Calculated properties

With r2SCAN, we obtain for Y₂AgGe₃ (Fmmm, no. 69) an absorption of a small sphere in water (400 to 700 nm) of 14 μm²/μm³ and an absorption of a small sphere in water (700 to 1350 nm) of 4.5 μm²/μm³. With r2SCAN, we obtain for Th₄P₃N₂ (C2/m, no. 12) an absorption of a small sphere in water (400 to 700 nm) of 7.2 μm²/μm³ and an absorption of a small sphere in water (700 to 1350 nm) of 4.0 μm²/μm³. With r2SCAN, we obtain for Y2Pd4CuSb3 (P-4m2) an absorption of a small sphere in water (400 to 700 nm) of 20 μm²/μm³ and an absorption of a small sphere in water (700 to 1350 nm) of 7.8 μm²/μm³. With r2SCAN, we obtain for CuZnAl (P2₁/m, no. 11) an absorption of a small sphere in water (400 to 700 nm) of 6.4 μm²/μm³ and an absorption of a small sphere in water (700 to 1350 nm) of 2.8 μm²/μm³. With r2SCAN, we obtain for Zr2ZnAl3 (R-3m) an absorption of a small sphere in water (400 to 700 nm) of 12 μm²/μm³ and an absorption of a small sphere in water (700 to 1350 nm) of 4.1 μm²/μm³. With r2SCAN, we obtain for Ti₄Fe₇Ge₆ (Im3̄m, no. 229) an absorption of a small sphere in water (400 to 700 nm) of 12 μm²/μm³ and an absorption of a small sphere in water (700 to 1350 nm) of 4.8 μm²/μm³. With r2SCAN, we obtain for LaZnAl2 (Pnma) an absorption of a small sphere in water (400 to 700 nm) of 14 μm²/μm³ and an absorption of a small sphere in water (700 to 1350 nm) of 5.8 μm²/μm³. Calculations on SrGaF₆ (R3̄m, no. 166) with r2SCAN yield an absorption of a small sphere in water (400 to 700 nm) of 1.8 μm²/μm³ and an absorption of a small sphere in water (700 to 1350 nm) of 19 μm²/μm³. With r2SCAN, we obtain for Pd₆Ga₂B (Fm3̄m, no. 225) an absorption of a small sphere in water (400 to 700 nm) of 18 μm²/μm³ and an absorption of a small sphere in water (700 to 1350 nm) of 2.5 μm²/μm³. Calculations on Ti₂BiS (R3m, no. 160) with r2SCAN yield an absorption of a small sphere in water (400 to 700 nm) of 14 μm²/μm³ and an absorption of a small sphere in water (700 to 1350 nm) of 4.3 μm²/μm³. With r2SCAN, we obtain for Pd9Si2Sb (P4/mmm) an absorption of a small sphere in water (400 to 700 nm) of 11 μm²/μm³ and an absorption of a small sphere in water (700 to 1350 nm) of 2.5 μm²/μm³. With r2SCAN, we obtain for Cu₉S₅ (R3̄m, no. 166) an absorption of a small sphere in water (400 to 700 nm) of 8.2 μm²/μm³ and an absorption of a small sphere in water (700 to 1350 nm) of 6.7 μm²/μm³.